Computed values

Crystal, Space group, System, Method, Result
ordered Ca0.2Sr0.8, "R-3m, #166", fixed BaSr4 cell, DFT-r2SCAN, ρ × λ parallel to the c axis 17.77 10⁻¹⁶ Ω m²
BaAlAgGe2, I-4m2, on the lattice of BaMgAgGe2, DFT-PBEsol, ρ × λ parallel to the c axis 20.56 10⁻¹⁶ Ω m²
Ga2ZnAu3, "P4/mmm, #123", -, DFT-PBEsol, ρ × λ parallel to the c axis 12.28 10⁻¹⁶ Ω m²
W4Rh, I4/mmm, -, DFT-r2SCAN, ρ × λ parallel to the c axis 10.32 10⁻¹⁶ Ω m²
AgB, R-3m, -, DFT-r2SCAN, ρ × λ parallel to the c axis 16.58 10⁻¹⁶ Ω m²
NiRhAl4, "I422, #97", -, DFT-r2SCAN, ρ × λ parallel to the c axis 16.32 10⁻¹⁶ Ω m²
Pd2Ge, "P4/nmm, #129", -, DFT-PBEsol, ρ × λ parallel to the c axis 51.55 10⁻¹⁶ Ω m²; total energy with respect to the P-62m structure 57.72 meV per atom